{"formula": "K3PuO4(OH)2·2H2O", "sg": "P21/c", "case": "for T = 300 K", "xc": "r²SCAN", "polycrystalline lattice thermal conductivity (100 nm grain size) [W/(m·K)]": 0.98, "thermal diffusivity α (lattice only) [mm²/s]": 0.49, "CV [MJ/(m³ K)]": 2.17}